Calculated properties

* GePtTe (Pca21, #29): r2SCAN mean Pt Bader volume 21.6 Å^3, mean Ge Bader volume 16.1 Å^3, mean Te Bader volume 24.9 Å^3
* MnNb5 (P4/mmm, #123), -1% uniaxial strain along [100]: optB88-vdW electronic density of states near the Fermi level (within about 0.2 eV) 0.950 states/eV per atom
* O2V (P-3m1, #164): r2SCAN, from the Fermi surface mean intraband plasma frequency 1.72 eV
* MgNi6Ge6 (P6/mmm): r2SCAN DOS at EF 0.54 per eV per atom
* Al5Au6Mg (Cmmm, #65): r2SCAN total DOS at the Fermi energy calculated with SOC 0.25 per eV per atom
* AgCl4Li3 (I-42m, #121): r2SCAN V/N 21.8 Å³ per atom
* C2CuSnZr4 (P-6m2, #187): r2SCAN unscreened Drude plasma energy 3.43 eV, unscreened plasma energy (minimum over polarisation directions) 2.29 eV, lowest plasmon energy ħω_pl 16.31 eV, solar-weighted absorptance of an optically thick sample 46 %, visible light transmittance of a 10 nm film 27 %, width of the energy range where the principal components of Re ε differ in sign 0.00 eV
* AgHfS4Y (Imma, #74), at 600 K: r2SCAN heat-carrier mean free path (median) 20 nm, median heat-carrier speed 2.0 km s⁻¹, κ-weighted median phonon relaxation time 8.4 ps